Calculated properties

- IrPd2Al3 (P4/mmm): r2SCAN iridium 5d occupation number per atom 8.2, occupied Ir 5d band centre relative to EF -3.85 eV, palladium 4d occupation number per atom 9.4, occupied Pd 4d band centre relative to EF -4.20 eV, aluminum 3p occupation number per atom 2.2, occupied Al 3p band centre relative to EF -4.77 eV
- NbCuSi2 (P4/nmm): r2SCAN niobium 4d occupation number per atom 4.7, occupied Nb 4d band centre relative to EF -3.01 eV, copper 3d occupation number per atom 9.7, occupied Cu 3d band centre relative to EF -4.15 eV, silicon 3p occupation number per atom 2.8, occupied Si 3p band centre relative to EF -4.28 eV
- Ca3(SeO4)(TeO3)2 (P2_1): r2SCAN tellurium 5s occupation number per atom 1.3, barycentre of the filled part of the Te 5s band referenced to the valence band edge Ev -7.63 eV, tellurium 5p occupation number per atom 1.9, barycentre of the filled part of the Te 5p band referenced to the valence band edge Ev -3.61 eV, selenium 4p occupation number per atom 1.4, barycentre of the filled part of the Se 4p band referenced to the valence band edge Ev -5.84 eV
- K2Tl2PtO6 (C2/m): r2SCAN potassium 3p occupation number per atom 5.9, barycentre of the filled part of the K 3p band referenced to the valence band edge Ev -12.92 eV, thallium 6s occupation number per atom 0.9, barycentre of the filled part of the Tl 6s band referenced to the valence band edge Ev -5.23 eV, thallium 6p occupation number per atom 0.7, barycentre of the filled part of the Tl 6p band referenced to the valence band edge Ev -3.35 eV